First-principles data

| crystal | space group | method | remark | result |
|---|---|---|---|---|
| VRhNiZn | P4mm, #99 | DFT-r2SCAN | - | unit cell volume (4 atoms) 50.33 Å³ |
| NaCu₃Se₂ | C2/m, #12 | DFT-r2SCAN | - | unit cell volume 437.5 Å³; number of formula units Z 4 |
| ScMnFe₂C | P4/mmm, #123 | DFT-r2SCAN | doubtful | unit cell volume 63.71 Å³; number of formula units Z 1 |
| ZnIn₂SnN₄ | Cmc2₁, #36 | DFT-r2SCAN | - | unit cell volume (Z = 4) 464.0 Å³; volume per atom 14.50 Å³ |
| BaAu₂ | P6/mmm, #191 | DFT-PBE | - | unit cell volume 87.27 Å³; number of formula units Z 1; volume per atom 29.09 Å³ |
| Ta2CN | P3m1 | DFT-r2SCAN | - | unit cell volume 53.89 Å³; number of atoms in the cell 4; volume per atom 13.47 Å³ |
| YSi | P2₁/m, #11 | DFT-HSE06 | - | unit cell volume (4 atoms) 86.17 Å³ |
| K₂SiSe₃ | C2/m, #12 | r2SCAN+rVV10 | - | unit cell volume 722.9 Å³; number of atoms in the cell 24 |
| Cs₂LiCu₅Se₆ | P4₂/nnm, #134 | DFT-PBEsol | - | unit cell volume (Z = 2) 628.3 Å³ |
| HfV2B6 | P6/mmm | DFT-PBEsol | - | unit cell volume 75.92 Å³; number of atoms in the cell 9 |
| Fe₂BeSi₂ | P4/mmm, #123 | r2SCAN+rVV10 | - | unit cell volume (5 atoms) 55.65 Å³ |
| CaBeO₂ | I-42d, #122 | DFT-r2SCAN | - | unit cell volume 161.8 Å³; number of formula units Z 4 |
| Co₂Pt₂Rh₃ | Cm, #8 | SevenNet-l3i5 (machine-learned potential) | - | unit cell volume 193.4 Å³; number of atoms in the cell 14; volume per atom 13.81 Å³ |
| GaAl₄N₅ | Imm2, #44 | PET-OMat-S+D3(BJ) (machine-learned potential) | - | unit cell volume 212.9 Å³; number of formula units Z 2 |
| ZrV₄N₅ | Immm, #71 | DFT-r2SCAN | - | unit cell volume 188.9 Å³; number of formula units Z 2 |
| Ge₃Si₅C₄ | Pm, #6 | DFT (LDA) | - | unit cell volume 156.5 Å³; number of formula units Z 1 |
| Ca₃NF₃ | P2₁/m, #11 | DFT-HSE06 | - | unit cell volume 214.9 Å³; number of formula units Z 2 |
| MnAgTl₂Te₄ | I-42m, #121 | DFT-r2SCAN | - | unit cell volume (Z = 2) 575.7 Å³; volume per atom 35.98 Å³ |
| LuCuTe₂ | P3m1, #156 | r2SCAN+D3 | - | unit cell volume (4 atoms) 107.1 Å³; volume per atom 26.78 Å³ |
| NaCrTe₂ | P-3m1, #164 | DFT-r2SCAN | - | unit cell volume 105.5 Å³; number of formula units Z 1 |
| tetragonal LaNbO₄ | - | TM | - | unit cell volume 336.3 Å³; number of formula units Z 4 |
| CsKSnF6 | C2 | SevenNet-l3i5 (machine-learned potential) | - | unit cell volume (Z = 2) 432.0 Å³ |
| SiC | P3m1, #156 | PET-OMat-S (machine-learned potential) | - | unit cell volume (Z = 3) 65.65 Å³; volume per atom 10.94 Å³ |
| zinc-blende AlP | - | rSCAN | - | unit cell volume 163.5 Å³; number of formula units Z 4 |
| Ti₆Ir₂C₅ | R-3m, #166 | DFT-r2SCAN | - | unit cell volume (hexagonal axes, Z = 3) 440.3 Å³ |
| CaFe2P2 | I4/mmm | PET-MAD-S 1.6 (machine-learned potential) | - | unit cell volume (Z = 2) 143.4 Å³ |
| LiBaGa₂AlN₄ | I4/m, #87 | r2SCAN+rVV10 | - | unit cell volume 897.8 Å³; number of atoms in the cell 72 |
| Mg₂LaY₃ | P4/mmm, #123 | DFT-r2SCAN | - | unit cell volume (Z = 1) 182.3 Å³; volume per atom 30.38 Å³ |
| Ti₂Nb | P-3m1, #164 | DFT-r2SCAN | - | unit cell volume 52.74 Å³; number of formula units Z 1; volume per atom 17.58 Å³ |
| MoAl | Cm, #8 | MACE-MPA-0 (machine-learned potential) | - | unit cell volume (12 atoms) 181.1 Å³; volume per atom 15.09 Å³ |
| cubic GeTe | Fm-3m | DFT-PBEsol | - | unit cell volume 206.2 Å³; number of atoms in the cell 8 |
| Ba₂CaSb₂ | P-3m1, #164 | PET-MAD-S 1.6 (machine-learned potential) | - | unit cell volume 206.1 Å³; number of formula units Z 1 |